| crystal | theory | cell volume V (6 atoms) [Å³] |
|---|---|---|
| FeOCl-type ZrNCl | r²SCAN+rVV10 | 117.9 |